DFT results

Crystal; Symmetry; Case; Theory; Remark; Result
Mg3Sc4Rh; P4/mmm; -; PBEsol; doubtful; spin polarization near the Fermi level 4.24 %
Ti5Al3; I4/mcm; on the lattice of Zr5Al3; PBEsol; -; "spin polarization near the Fermi level -4.77 %; maximum spin magnetic moment on a single atom 0.492 μB"
MnFeSi2; P4/mmm; neutral Mn-on-Fe antisite defect (Mn_Fe), 32-atom cell; r2SCAN; -; "spin polarization near the Fermi level -42.28 %; total magnetic moment per cell 5.941 μB; maximum spin magnetic moment on a single atom 1.889 μB"
DyCu3B2; P6/mmm; -; r2SCAN; -; "spin polarization near the Fermi level -41.64 %; maximum spin magnetic moment on a single atom 4.921 μB"
Zr2CoAs2; P6_3/mmc; -; HSE06; doubtful; spin polarization near the Fermi level -21.94 %
Co4Ga3Ge; P4/mmm; Fe substitutional on Co (Fe_Co) (8-fold site), 1 in 16; PBEsol; doubtful: the average over energy may be far from the value at the Fermi level itself, and can even change the other way; spin polarization near the Fermi level 11.24 %
ordered MnFe2Sn0.5Si0.5; P4/mmm; 1 + 1 superlattice; LDA; doubtful: the average over energy may be far from the value at the Fermi level itself, and can even change the other way; spin polarization near the Fermi level 53.43 %